First-principles data

- As2CdCs2Zn in P-4m2: PET-OMat-S (machine-learned potential) conventional cell volume 193.5 Å³, number of formula units Z 1